Simulation summary

| Compound | Space group | Theory | Result |
|---|---|---|---|
| RuSeTeZr₆ | P6̄, No. 174 | r²SCAN | volume of the conventional unit cell (Z = 1) 187.3 Å³ |
| O₆Sr₂TaY | R3̄, No. 148 | HSE06 | volume of the conventional unit cell (hexagonal axes, 30 atoms) 423.3 Å³ |